Co₂ScGe (space group Fm3̄m, no. 225) by r2SCAN meta-GGA => density 7.43 g cm⁻³, E_coh 4.75 eV atom⁻¹, electronic density of states at the Fermi level N(E_F) 0.23 per eV per atom
ZrHf₅O₆ (space group P6̄, no. 174), shear strain of +3% between the [11̄00] and [0001] directions by SevenNet-0 (machine-learned potential) (remark: without LO-TO splitting) => highest phonon wavenumber at q = 0 (without LO–TO splitting) 597 cm⁻¹
Sc₀.₆Si₀.₄O₁.₀₃N₀.₄₄ on a GaN substrate by r²SCAN with hybrid band edges (remark: a learned potential made the glass) => hole injection barrier -0.091 eV
NiCoSrAs₂ (space group I4̄m2, no. 119) by r2SCAN meta-GGA => Co 3d electron count per atom (filled states) 7.9, occupied Co 3d band center relative to the Fermi level -2.30 eV, Ni 3d electron count per atom (filled states) 8.9, occupied Ni 3d band center relative to the Fermi level -2.27 eV, As 4s electron count per atom (filled states) 1.7, occupied As 4s band center relative to the Fermi level -11.76 eV